formula  space group  functional  remark  result
La3Rh7B2  I4/mmm, #139  r²SCAN  -  magnetic moment 0.42 μB per formula unit
Gd3SiO5N  Cmc21  r²SCAN  -  magnetic moment 0.00 μB per formula unit
Bi2Br3Cl3  R32, #155  r²SCAN+rVV10  -  magnetic moment per formula unit 0.00 μB
Fe3Pd  P2/m, #10  LDA (VWN)  another spin order may be lower  total magnetic moment 8.28 μB per formula unit
Ni10SnSi  C2/m, #12  BLYP  another spin order may be lower  total spin moment 1.08 μB per formula unit
FeCuGe  Cmcm  GGA-PBEsol  -  net magnetisation 0.00 μB per formula unit
CeHf2GeO8  I-42m, #121  HSE  -  total magnetic moment per formula unit 0.00 μB
MnAl2Ga  P4_2/mnm, #136  vdW-DF2  other calculations of this phase find no net moment  total spin moment per formula unit 0.99 μB
LiF  Pm-3n, #223  r²SCAN  -  magnetic moment 0.00 μB per formula unit
La3ZnGe  P-1  r²SCAN  -  total spin moment 1.04 μB per formula unit
Mg2VO3  Immm, #71  GGA-PBEsol  -  magnetic moment 0.00 μB/formula unit
Ga8Ti8O27S  P1  HSE  -  total magnetic moment per formula unit 0.00 μB
Sr2CoAlO5  Ima2, #46  r²SCAN  -  total magnetic moment 0.00 μB/formula unit
Lu6MgNi2  Immm, #71  r²SCAN  -  total magnetic moment per formula unit 0.00 μB
TiFe3Co8Al4  R-3m, #166  r²SCAN  -  magnetic moment per formula unit 16.01 μB
MgCr5Te8  F-43m, #216  GGA-PBEsol  another spin order may be lower  total magnetic moment 16.00 μB/formula unit
CH  P63/mmc  r²SCAN+rVV10  -  total spin moment per formula unit 0.00 μB
K4Fe3GaO8  Cc, #9  r²SCAN+U  -  net magnetisation 0.00 μB per formula unit
Fe2Al9Si4O24  C2/m  r²SCAN+U  -  net magnetisation 0.00 μB per formula unit
CsPdCl3  Pm-3m, #221  r²SCAN+rVV10  -  total spin moment 0.00 μB/formula unit
SrFeF4  I4/mcm  GGA-PBE  -  magnetic moment 0.00 μB per formula unit
CrMnSe4  C2/m, #12  optPBE-vdW  -  net moment per formula unit 5.20 μB
Ti3N4  Cmcm  r²SCAN  -  net magnetic moment 0.00 μB/formula unit
NiFe  R-3m, #166  LDA  -  total spin moment per formula unit 2.87 μB